C30H22Br8Cd2N4O12 (P-1)
functional: r²SCAN+rVV10
elastic stiffness C11: 25.3 GPa
elastic stiffness C12: 14.3 GPa
elastic stiffness C13: 12.5 GPa
elastic stiffness C22: 40.4 GPa
elastic stiffness C23: 16.8 GPa
elastic stiffness C33: 72.8 GPa

Sr7H12Br2 (P-6, No. 174), for T = 300 K
functional: DFT-r2SCAN
κL: 4.2 W/mK
lattice thermal conductivity κ_pure of isotopically pure material: 4.3 W/mK
lattice thermal conductivity κL for 100 nm grains: 3.0 W/mK
phonon thermal diffusivity Dph: 2.8 mm²/s
volumetric heat capacity at constant volume: 1.52 MJ/(m³ K)
anharmonic phonon line width in % of frequency (heat-capacity-weighted average): 2.5

AsSF (P21/m), F on S's site
functional: r²SCAN+rVV10 with HSE06 band edges
ZPL for capture of a valence-band hole (initial charge state -1): 2.08 eV
reorganization energy for hole capture by the q = -1 defect: 0.76 eV
average vibrational quantum for hole capture by a center of charge -1: 23 meV
lower bound on the Huang–Rhys factor S for hole capture in charge state -1: 32.7
classical activation barrier to radiationless hole capture at a centre of charge -1: 0.58 eV
peak photon energy emitted if hole capture by the -1 charge state is radiative: 1.32 eV

Cu2ZnBr4 (P-42m, No. 111), P = 4.5 GPa
functional: PBEsol+D3(BJ)-ATM
lowest zone-centre optic mode frequency (negative when imaginary): 40.08 1/cm

cubic In2O3, Zr_In–V_In
functional: PBE0
pairing energy (Zr_In^{+1} + V_In^{-3} ⇌ (Zr_In–V_In)^{-2}, energy cost of separating the pair): 1.54 eV

Na2Sm2PaS6 (C2/m)
functional: r²SCAN+rVV10 shifted to the HSE06 gap
remark: 4f levels left out
theoretical energy difference ΔE (absorption onset minus band gap): 0.06 eV
energy at which direct absorption first reaches 10 per micrometre: 2.11 eV
linear absorption coefficient (direct transitions, 589 nm): 10 per μm
theoretical maximum power conversion efficiency of a 0.5 μm thick solar cell from direct absorption: 23.7 %

Sc6AsS4 (Cmcm, No. 63)
functional: DFT-r2SCAN
ρ: 3.85 g/cc
decomposition energy (negative if stable): 13 meV/atom
cohesive energy per atom: 5.37 eV/atom
DOS(EF): 0.63 per eV per atom

LaMgPtZn2 (Imm2, No. 44)
functional: DFT-r2SCAN
density of states at the Fermi energy: 0.56 per eV per atom

Bi3Ga5O12 (Ia-3d), interstitial Ga
functional: DFT-HSE06
transition level ε(+3/+1) measured from the VBM: 3.00 eV
transition level ε(+3/+1) measured down from the CBM: 1.40 eV

Hf2IrPd (I4/mmm, No. 139)
functional: PET-OMat-S (machine-learned potential)
remark: without LO-TO splitting
highest optical phonon frequency at Γ: 134 1/cm

Sc3PtC (Imma, No. 74)
functional: DFT-r2SCAN
unscreened Drude plasma frequency ħω_p: 2.07 eV
smallest principal Drude plasma energy ħω_p: 1.51 eV
lowest bulk plasmon energy: 12.40 eV
solar absorptivity of the opaque material: 53 %
light transmittance τv of a 10 nm layer: 29 %
energy width ΔE of the hyperbolic window: 0.00 eV

Mn2FeCr3O8 (R-3m, No. 166)
functional: DFT-HSE06
ε_inf: 4.66
index of refraction (n): 2.16
optical anisotropy Δn: 0.022
R (below Eg): 0.135
electronic polarizability: 19.9 Å³ per formula unit

As2Se3 (C2/m, No. 12), -1.5% uniaxial deformation along [010]
functional: rVV10
lowest zone-centre optic mode frequency (negative when imaginary): 44.31 1/cm

NaSrInBr6 (P-31c, No. 163)
functional: r²SCAN+rVV10
volume per atom: 32 Å³/atom

C12H12CoN10O10S2 (P-1, No. 2)
functional: r²SCAN+rVV10
elastic stiffness C45: -1.8 GPa
elastic stiffness C46: -2.7 GPa
elastic stiffness C56: -1.0 GPa

Sr2PtSi3 (Fmmm)
functional: DFT-r2SCAN
remark: metallic, and in good metals electrons carry most of the heat
ratio of bulk modulus to shear modulus: 1.51
speed of longitudinal sound waves: 5.07 km s⁻¹
transverse speed of sound: 3.01 km s⁻¹
Debye velocity: 3.33 km s⁻¹
TD: 348 K
minimum lattice contribution to the thermal conductivity: 0.76 W/mK

Pd2CuIn (Pmmn, No. 59)
functional: DFT-r2SCAN
ε1 at 633 nm: -6.7
ε″(633 nm): 12

V2Te3(20-1) slab (C2/m, No. 12), outermost layer Te, subsurface Te and Te, from the bulk band edges
functional: DFT-HSE06
CBM depth below vacuum: 4.8 eV

CaAu2Ge (Pnma)
functional: DFT-r2SCAN
free-carrier plasma frequency: 3.84 eV
rms electron group velocity at EF: 5.14 ×10⁵ m/s
figure of merit ρ0λ: 18.5 ×10⁻¹⁶ Ω m²
ωp,min: 3.29 eV
maximum plasma energy ħω_p: 4.25 eV
best-axis ρλ: 14.3 ×10⁻¹⁶ Ω m²

amorphous Si36.36N18.18O45.45, Mo_Si defect, mean across sites
functional: DFT-HSE06
remark: this method missed its lab check in oxides; a learned potential made the glass; HSE06 spreads holes too much in silica; only 3 of 6 sites gave a value; often inside a band
ε_vert(+1→+2) − E_VBM: -1.11 eV
vertical (Franck–Condon) +1 → +2 transition level below the CBM: 6.55 eV

Zr3Rh2Cu (Cmmm, No. 65)
functional: DFT-r2SCAN
theoretical energy gap: 0.0 eV

TiMo7 (P4/mmm, No. 123)
functional: DFT-r2SCAN
ρ: 9.57 g/cc
decomposition energy (negative if stable): 5 meV/atom
cohesive energy per atom: 5.60 eV/atom
DOS(EF): 0.49 per eV per atom

Y2ScN3 (P-3m1)
functional: DFT-r2SCAN
lattice thermal conductivity κa at 300 K from r2SCAN BTE calculations: 12.09 W/mK
lattice thermal conductivity along the b axis at 300 K (BTE, r2SCAN): 12.09 W/mK
c-axis phonon thermal conductivity κph at T = 300 K (Boltzmann transport equation, r²SCAN meta-GGA): 11.26 W/mK
r2SCAN BTE mean free path Λ50 at 50% thermal conductivity accumulation at 300 K: 19.8 nm
isotope-pure κph at T = 300 K, averaged over directions (BTE, r2SCAN): 11.82 W/mK
4ph scattering rate Γ_4ph normalised by the total rate for heat-carrying modes at 300 K (BTE with r2SCAN force constants): 8.9 %

In5GaSe6 (Cm), +2% biaxial strain in the (001) plane
functional: HSE06+D3
theoretical Eg^dir: 0.851 eV
strain-induced change in total energy: 6.075 meV/atom
mean in-plane stress (negative in compression): 1.627 GPa

B-Ta2O5 (C2/c, No. 15)
functional: DFT-r2SCAN
r2SCAN high-frequency relative permittivity: 5.17
expt.: Ta2O5 (phase not stated): electronic permittivity 4.84 (from refractive index squared)

ZrPtPd2(001) slab (Cmcm, No. 63), thickness t = 6.9 Å
functional: DFT-HSE06
DOS within ~0.2 eV of EF: 0.237 states/eV per atom

InGa2P3 (Cmc21), -2.4% biaxial strain in the (100) plane
functional: DFT-r2SCAN
lowest zone-centre optic mode frequency (negative when imaginary): 53.60 1/cm
orientationally averaged electronic relative permittivity εr,∞: 9.219
static refractive index n(0) averaged over directions: 3.036

sarcopside Fe3(PO4)2
functional: r²SCAN+U
mean Bader effective charge QB of Fe: 1.53 e
mean Bader effective charge QB of P: 3.86 e
mean Bader effective charge QB of O: -1.54 e

Mg6Ag2Ga (P-3m1, No. 164), V_Mg^{0} defect (next to 4 Ag and 10 Mg), 36-atom host supercell
functional: DFT-PBEsol
DOS within ~0.4 eV of EF: 0.326 states/eV per atom

Cd2HgZnS4 (I-4), neutral Zn-on-Hg antisite, 32-atom cell
functional: DFT (LDA)
theoretical max. energy gap near EF: 0.696 eV
theoretical occupied-unoccupied gap: 0.696 eV

Ge3As2Te6 (R-3m)
functional: r²SCAN+rVV10
n-type DOS effective mass: 0.75 mₑ
CB effective density of states at 300 K: 1.6e+19 cm^-3
gap to the next-higher conduction band: 0.00 eV
mh*: 0.20 mₑ
mh* (DOS): 0.28 mₑ
effective valence band density of states (300 K): 3.7e+18 cm^-3

VS (Cmcm), (010) surface, ending in S over 2 V
functional: DFT-r2SCAN
local magnetic moment of the topmost V atoms: 2.18 Bohr magnetons